Simulation summary

Formula & Symmetry & Method & Result \\
\hline
InPd4Bi3 & Imm2 & HSE & volume of the conventional unit cell (Z = 2) 347.8 Å³ \\
Cu$_{5}$W & P6$_{3}$22, hexagonal & MACE-MPA-0 (machine-learned potential) & cell volume V (Z = 2) 151.8 Å³ \\
chalcopyrite GaCuS$_{2}$ & - & r²SCAN & unit cell volume (16 atoms) 297.5 Å³; volume per atom 18.59 Å³ \\
alpha-cristobalite SiO$_{2}$ & - & Tersoff (force field) & cell volume V 183.7 Å³; number of atoms in the cell 12 \\